| Crystal | Symmetry | Method | Result |
|---|---|---|---|
| mercury lead zinc telluride (HgPbZn<sub>2</sub>Te<sub>4</sub>) | C2/m | PET-OMat-S (machine-learned potential) | unit cell volume (16 atoms) 448.0 Å³ |
| cesium gold silicide (Cs<sub>3</sub>AuSi<sub>4</sub>) | Pmmn | r²SCAN | volume of the unit cell 567.4 Å³; number of atoms in the cell 16 |
| cesium tin iridium sulfide (CsSn<sub>2</sub>IrS<sub>6</sub>) | C2/m | GGA-PBE | cell volume V 609.8 Å³; number of formula units Z 2 |
| bcc Ti | - | revPBE | cell volume V 35.20 Å³; number of atoms in the cell 2 |
| InGaAs2 | P3m1 | GGA-PBEsol | unit cell volume 103.8 Å³; number of atoms in the cell 4; volume per atom 25.96 Å³ |
| intermetallic Ni<sub>3</sub>Pd | P-6m2 | GGA-PBEsol | volume of the unit cell (Z = 1) 46.72 Å³ |
| calcium beryllium phosphide (CaBe<sub>2</sub>P<sub>2</sub>) | P-3m1 | GGA-PBEsol | unit cell volume 78.05 Å³; number of formula units Z 1 |
| SnPbSi2Ge4 | I-4 | r²SCAN | unit-cell volume 403.4 Å³; number of formula units Z 2 |
| ordered AlSb<sub>0.5</sub>As<sub>0.5</sub> | Pmn2<sub>1</sub> | r²SCAN | conventional cell volume 208.2 Å³; number of atoms in the cell 8; volume per atom 26.02 Å³ |
| K<sub>2</sub>PbMoWO<sub>8</sub> | R3m | GAM | volume of the conventional unit cell (hexagonal axes, 39 atoms) 692.4 Å³; volume per atom 17.75 Å³ |
| yttrium gallium telluride (YGaTe<sub>2</sub>) | R-3m | r²SCAN | unit cell volume (hexagonal axes) 377.0 Å³; number of atoms in the cell 12 |
| BaSr<sub>2</sub>CaMg<sub>4</sub>Co<sub>4</sub>Cd<sub>8</sub> | I4/mmm | HSE | conventional cell volume 976.4 Å³; number of formula units Z 2 |